DFT results

According to PBEsol, Au3InPd in No. 156 has a volume of the unit cell (Z = 1) of 95.81 Å³.